First-principles data

At the r2SCAN + SOC level, cubic perovskite LiBaF3 shows a spin-orbit splitting energy Δ_0 of the valence band of 0.14 eV, a valence-band spin splitting of 0.00 meV, a spin-splitting parameter α of the valence band of 0.00 eV Å, a conduction-band spin splitting Δ_c of 0.00 meV and a coefficient α of the linear-in-k spin splitting in the conduction band of 0.00 eV Å.
At the r2SCAN + SOC level, Sc2Te3 (R-3c, No. 167) shows a spin-orbit splitting energy Δ_0 of the valence band of 0.95 eV, a valence-band spin splitting of 0.00 meV, a spin-splitting parameter α of the valence band of 0.00 eV Å, a conduction-band spin splitting Δ_c of 0.00 meV and a coefficient α of the linear-in-k spin splitting in the conduction band of 0.00 eV Å.
At the r2SCAN + SOC level, SrCaZnSbAs (Cmc21) shows a spin-orbit splitting energy Δ_0 of the valence band of 0.47 eV, a valence-band spin splitting of 9 meV, a spin-splitting parameter α of the valence band of 0.45 eV Å, a conduction-band spin splitting Δ_c of 0.00 meV and a coefficient α of the linear-in-k spin splitting in the conduction band of 0.07 eV Å.
At the r2SCAN + SOC level, CsRbCdH4 (Cmcm, No. 63) shows a spin-orbit splitting energy Δ_0 of the valence band of 0.13 eV, a valence-band spin splitting of 0.00 meV, a spin-splitting parameter α of the valence band of 0.00 eV Å, a conduction-band spin splitting Δ_c of 0.00 meV and a coefficient α of the linear-in-k spin splitting in the conduction band of 0.00 eV Å.
At the r2SCAN + SOC level, La3ZnAlSe7 (P63, No. 173) shows a spin-orbit splitting energy Δ_0 of the valence band of 0.42 eV, a valence-band spin splitting of 12 meV, a spin-splitting parameter α of the valence band of 0.23 eV Å and a conduction-band spin splitting Δ_c of 2 meV.
At the r2SCAN + SOC level, AuInCl4 (I-4, No. 82) shows a spin-orbit splitting energy Δ_0 of the valence band of 0.24 eV, a valence-band spin splitting of 20 meV, a spin-splitting parameter α of the valence band of 0.15 eV Å and a conduction-band spin splitting Δ_c of 0.00 meV.
According to r2SCAN + SOC, Zn5In2S8 (I-4m2, No. 119) has a spin-orbit splitting energy Δ_0 of the valence band of 0.052 eV, a valence-band spin splitting of 0.00 meV and a conduction-band spin splitting Δ_c of 0.00 meV.